Calculated properties

orthorhombic Al₃LaO₇Sr (space group Cmm2) by DFT-r2SCAN => bulk modulus divided by modulus of rigidity 2.02, longitudinal elastic wave velocity (vl) 6.79 km s⁻¹, transverse wave speed cT 3.71 km s⁻¹, average sound velocity 4.14 km s⁻¹, Debye temperature 516 K, κ_min 1.4 W m-1 K-1
Si₀.₄Al₀.₃₆La₀.₂₄O₁.₇ glass by r²SCAN+rVV10 (remark: a learned potential made the glass) => isochoric specific heat capacity from harmonic phonons at 500 K 0.686 kJ/(kg K), isochoric specific heat capacity from harmonic phonons at 600 K 0.721 kJ/(kg K)
tetragonal Ba₃Br₈Eu (space group I4/mmm) by r²SCAN+rVV10 => dNN(Eu–Br) 3.20 Å, dNN(Ba–Br) 3.30 Å
tetragonal CaInSn₂ (space group P4/mmm) by DFT-r2SCAN => DOS at the Fermi level 0.43 per eV per atom
Ta2Rh2GaSb (space group I-42d) by r²SCAN shifted to the HSE06 gap => calculated absorption edge offset above Eg 0.33 eV, photon energy at which the direct absorption coefficient reaches 10 μm⁻¹ 2.26 eV, direct contribution to the absorption coefficient at 589 nm 5.1 per μm, ideal solar cell efficiency for a 0.5 μm thick absorber with direct absorption only 23.0 %
tetragonal Ho₃N₄OP (space group I4/mcm) by DFT-r2SCAN (remark: 4f levels left out) => energy above the hull (EAH) 0.0 meV/atom, ρ 9.49 g/cc
tetragonal Br₇Cd₂Rb₃ (space group I4/mmm) by r²SCAN+rVV10 => dNN(Cd–Br) 2.69 Å, dNN(Rb–Br) 3.37 Å
tetragonal ordered CdSe₀.₅S₀.₅ (space group P-4m2) by GW (G0W0@r²SCAN) => calculated smallest valence-to-conduction band separation at the same k-point 2.02 eV, quasiparticle weight at the valence band maximum 0.77, renormalisation factor Z at the conduction-band minimum 0.80, calculated Eg (with SOC) 1.94 eV, calculated minimum direct band gap with spin-orbit coupling 1.94 eV
monoclinic AlGa₂Ta₂ (space group C2/c) by DFT-r2SCAN => real part of the relative permittivity at 633 nm 5.5, optical dielectric constant (imaginary part, 633 nm) 20
rhombohedral Ag₄CaMg₂Sr (space group R-3m) by DFT-r2SCAN => stiffness matrix element C11 79.0 GPa, stiffness matrix element C12 39.2 GPa, stiffness matrix element C13 21.7 GPa, stiffness matrix element C33 37.7 GPa, stiffness matrix element C44 16.5 GPa, stiffness matrix element C14 -2.9 GPa
orthorhombic InPd₄Sb (space group Pnma) by DFT-r2SCAN => electric field gradient Vzz at In 12.1 ×10²¹ V/m², η of the EFG at In 0.26, size of the In NMR quadrupolar coupling CQ 225 MHz, frequency of the uppermost In NQR line 37.3 MHz, electric field gradient Vzz at Sb 12.8 ×10²¹ V/m², η of the EFG at Sb 0.62
orthorhombic Ir₂LiOs (space group Imm2) by DFT-r2SCAN => total magnetic moment per atom 0.00 μB/atom
orthorhombic Al₃GaIn₂Sb₆ (space group C222) by DFT-PBEsol (remark: without LO-TO splitting) => highest phonon wavenumber at q = 0 (without LO–TO splitting) 312 1/cm
monoclinic Ca₂In₃Pt₂ (space group C2/m) by DFT-r2SCAN (remark: metallic, and in good metals electrons carry most of the heat) => bulk modulus divided by modulus of rigidity 2.23, longitudinal elastic wave velocity (vl) 3.80 km s⁻¹, transverse wave speed cT 2.01 km s⁻¹, average sound velocity 2.25 km s⁻¹, Debye temperature 236 K, κ_min 0.54 W m-1 K-1
WSeS (space group P-3m1) by optB88-vdW => total magnetic moment per atom 0.00 μB/atom
orthorhombic BO₄SrY (space group Pnma), hole carriers by HSE06+SOC => S (600 K, doping 1e+18 cm⁻³) 774 μV/K, S (600 K, doping 1e+19 cm⁻³) 576 μV/K, S (600 K, doping 1e+20 cm⁻³) 378 μV/K, S (600 K, doping 1e+21 cm⁻³) 184 μV/K
Mn2Co3Si (space group Cmmm), neutral Co vacancy, Co-rich by DFT-r2SCAN => formation energy E_f 1.82 eV
B2 CuPd, Cu 2p core level, reference: copper, in space group 225 by DFT-r2SCAN => binding energy relative to the Fermi level 931.59 eV, XPS chemical shift -1.11 eV, initial-state contribution to the core-level shift -1.11 eV, final-state contribution to the CLS 0.01 eV
orthorhombic AlN₆Sc₅ (space group Pmmm) by DFT-PBEsol (remark: without LO-TO splitting) => highest phonon wavenumber at q = 0 (without LO–TO splitting) 689 1/cm
hexagonal AgCa₃ (space group P-6m2), on the lattice of Ca3Mg by r²SCAN+D3(BJ) => N(E) within ~0.2 eV of EF 0.861 states/eV per atom, ⟨vF⟩ 4.188 10⁵ m/s
triclinic NiO₁₅V₉ (space group P-1) by DFT-HSE06 => calculated spin-resolved band gap (one channel) 4.19 eV
MgCo6Ga5 (space group Immm) by DFT-r2SCAN => Co 3d partial density of states at the Fermi level per eV per Co atom 0.37, Ga 4s partial density of states at the Fermi level per eV per Ga atom 0.008, Ga 4p partial density of states at the Fermi level per eV per Ga atom 0.092
monoclinic BaBrClH (space group Pm), -0.5% biaxial strain in the (001) plane by mTASK => calculated bandgap energy 7.97 eV
TlBaYBr6 (space group P-31c) by r²SCAN+rVV10 => dNN(Y–Br) 2.80 Å, dNN(Ba–Br) 3.21 Å, dNN(Tl–Br) 3.29 Å